Simulation summary

K2SnSe3 (space group P-1), (110) surface, ending in K over Se
functional: r2SCAN+rVV10
direction-averaged surface stress (tensile positive): 0.1 N/m

Be1 S4 Zn3 (space group I4̄2m, #121), (102) surface plane, outermost layer S, subsurface Zn₃BeS₂
functional: r2SCAN meta-GGA
direction-averaged surface stress (tensile positive): 0.2 N/m